First-principles data

Calculations on Mg3Te2O6Cl2 in C2/m with r2SCAN+rVV10 yield an average QTAIM atomic volume of Mg of 5.3 Å³, an average QTAIM atomic volume of Te of 20.5 Å³, an average QTAIM atomic volume of Cl of 34.4 Å³ and an average QTAIM atomic volume of O of 16.0 Å³.